PbBr2 (P42/mnm)
functional: DFT (LDA)
conventional cell volume (Z = 2): 214.1 Å³

thallium manganese vanadium bromide (TlMnVBr6) (C2, monoclinic)
functional: r2SCAN+U+rVV10
conventional cell volume: 561.1 Å³
number of formula units Z: 2

AgGa2Ge (P4/mmm)
functional: PBEsol+D3(BJ)
conventional cell volume: 67.57 Å³
number of formula units Z: 1
volume per atom: 16.89 Å³

NbPt2 (Fd-3m)
functional: HSE12
conventional cell volume: 389.8 Å³
number of atoms in the cell: 24
volume per atom: 16.24 Å³

Ca2MnPuO6 (R-3)
functional: r2SCAN+U
conventional cell volume (hexagonal axes, Z = 3): 378.6 Å³
volume per atom: 12.62 Å³

lithium thallium cadmium telluride (LiTlCd2Te4) (Pmn2_1, orthorhombic)
functional: r2SCAN+rVV10
conventional cell volume (Z = 2): 546.4 Å³
volume per atom: 34.15 Å³

Zr3CN (Imm2, orthorhombic)
functional: DFT-PBEsol
conventional cell volume: 148.4 Å³
number of formula units Z: 2

Rb2La4O4Te3 (I4/mmm, tetragonal)
functional: DFT (r2SCAN)
conventional cell volume: 673.1 Å³
number of formula units Z: 2

In3GaP2Sb2 (Pm)
functional: DFT-PBEsol
conventional cell volume: 227.5 Å³
number of formula units Z: 1

potassium tantalum niobium oxide (K2TaNbO6) (R3m, rhombohedral)
functional: RPBE
conventional cell volume (hexagonal axes): 408.9 Å³
number of formula units Z: 3

BaCuTeF (P4/nmm)
functional: vdW-DF-cx
conventional cell volume: 178.1 Å³
number of formula units Z: 2
volume per atom: 22.26 Å³

nickel palladium silicide (Ni2PdSi4) (R-3m, rhombohedral)
functional: DFT (r2SCAN)
conventional cell volume (hexagonal axes): 284.8 Å³
number of atoms in the cell: 21

strontium osmium ruthenium oxide (SrOsRuO6) (P312, trigonal)
functional: HISS
conventional cell volume (Z = 1): 122.6 Å³

natisite-type Li2VSiO5
functional: PBE+U
conventional cell volume: 186.5 Å³
number of formula units Z: 2
volume per atom: 10.36 Å³

lithium vanadium oxide (Li2V3O5) (P4_1, tetragonal)
functional: r2SCAN+U
conventional cell volume (40 atoms): 360.8 Å³

hexagonal close-packed Zn
functional: DFT-PBEsol
conventional cell volume (2 atoms): 28.35 Å³